Calculated properties

FeZr6Br14 (Cmce); r²SCAN+rVV10 shifted to the HSE06 gap; refractive index in the long-wavelength limit: 2.37; electronic dielectric constant: 5.60; index of refraction n for 589 nm light: 2.71; long-wavelength birefringence: 0.027; birefringence at 589 nm: 0.063; optical absorption edge at 1 μm⁻¹ (direct transitions only): 2.22 eV
beta-PtO2 (Pnnm), F on the O site, in equilibrium with the host's decomposition products; r²SCAN with HSE06 band edges (remark: further charges may be stable); E_f(q = +1, E_F = E_VBM): -0.25 eV; E_f(q = -1, E_F = E_VBM): 3.64 eV
GaSeBr (Pmn21); r²SCAN+rVV10; mean atoms-in-molecules (AIM) basin volume for Ga: 14.0 Å³; mean atoms-in-molecules (AIM) basin volume for Se: 31.0 Å³; mean atoms-in-molecules (AIM) basin volume for Br: 37.0 Å³
K3La2YS6 (C2/m); r²SCAN+rVV10; effective mass of holes in the a direction: 1.1 m_e; hole effective mass along b: 1.1 m_e; out-of-plane hole effective mass (⊥ ab): 3.9 m_e
EuAsO2I (P21/m); r2SCAN; spin splitting between the valence band edges: 2.76 eV; spin splitting between the conduction band edges: 0.02 eV
Tl2RhIrS4 (P-3m1), temperature: 300; PET-OMAD, anharmonic (SCPH), static frequency at 300 K, on a structure that the potential relaxed and DFT didn't; static-limit frequency of the softest q = 0 optical phonon at room temperature from SCPH with a machine-learned force field: 22 cm^-1
BaAgPb2F8 (P-1); r2SCAN; net magnetization: 0.00 μB/atom
TiFeRuSi (F-43m); r2SCAN (remark: signs depend on the cell's orientation); 41 component of the linear electro-optic tensor r: -0.50 pm/V